First-principles data

crystal & symmetry & system & method & result \\
\hline
Fe$_{3}$N & C222$_{1}$ & - & r²SCAN & average interband dielectric loss factor ε″ over the 800–2500 nm band 37 \\
osbornite (TiN) & - & temperature: 1600 & PET-MAD, by classical dynamics at 300 K & α$_{L}$(300 K) from MD with a universal MLIP 9.4 ppm/K \\
Cu$_{3}$TcBr$_{2}$F$_{6}$ & C2/m & - & r²SCAN & calculated energy gap for the semiconducting spin direction 1.66 eV \\
MgZr$_{2}$Rh & P4mm & - & PBEsol+DMFT & largest screened d-shell local moment in the paramagnetic phase 0.041 μB; largest equal-time local magnetic moment of any d shell 1.131 μB; quasiparticle mass enhancement 1.017 \\
BeCdGe$_{2}$As$_{4}$ & I-4 & at 300 K & r²SCAN & phononic part of the thermal conductivity 14 W/m·K; isotopically pure lattice thermal conductivity 15 W/m·K; phonon thermal conductivity for a grain size of 100 nm 5.4 W/m·K; thermal diffusivity of the lattice 8.5 mm²/s; volumetric heat capacity at constant volume 1.68 MJ/(m³ K); anharmonic phonon linewidth as a percentage of phonon frequency (weighted by heat capacity) 0.56 \\
Pd$_{5}$Cu$_{2}$Au & I4/mmm & - & r²SCAN & shear modulus 49.2 GPa; Young's modulus 135 GPa; Poisson's ratio (μ) 0.37; calculated density 12.3 g/cm3; inverse volume compressibility 176 GPa; universal anisotropy index A^U 1.7 \\
RbTlRe$_{2}$O$_{8}$ & P-3m1 & - & HSE06 & calculated bandgap energy 4.76 eV \\
Y$_{3}$Ru$_{2}$Au & P4/mmm & Cd$_{Au}$ center, 1 in 4 & PBEsol & DOS within ~0.4 eV of E$_{F}$ 0.522 states/eV per atom \\